Simulation summary

- monoclinic NaMn$_3$O$_6$ in No. 8: GGA-PBE conventional cell volume 452.8 Å³, number of atoms in the cell 40
- NbPdS2 in R-3m: PET-OMat-S (machine-learned potential) conventional cell volume (hexagonal axes, 12 atoms) 217.7 Å³
- cubic KOsO$_3$ in No. 227: r2SCAN+rVV10 conventional cell volume 1102 Å³, number of formula units Z 16, volume per atom 13.77 Å³
- C28H26Cl6N4Pt in P-1: r2SCAN+rVV10 conventional cell volume 713.1 Å³, number of formula units Z 1
- monoclinic Ga$_2$AlInAs$_3$Sb in No. 8: vdW-DF2 conventional cell volume 462.6 Å³, number of formula units Z 2
- triclinic Pt$_4$Se$_3$S in No. 2: PET-OMat-S (machine-learned potential) conventional cell volume 313.2 Å³, number of formula units Z 2, volume per atom 19.57 Å³
- LaAg5Zn7 in C2: r²SCAN conventional cell volume 458.0 Å³, number of formula units Z 2
- Cd2OS in Pnma: HSE conventional cell volume (16 atoms) 306.9 Å³
- Au6CSi2 in P-62m: GGA-PBEsol conventional cell volume (Z = 1) 146.3 Å³
- tetragonal TiMo$_4$Ge$_3$ in No. 139: GGA-PBEsol conventional cell volume (16 atoms) 238.6 Å³
- Ge3P4 in P-43m: PET-OMAD-S (machine-learned potential) conventional cell volume 137.8 Å³, number of formula units Z 1, volume per atom 19.68 Å³
- monoclinic YMnIn in No. 12: GGA-PBEsol conventional cell volume 246.8 Å³, number of formula units Z 4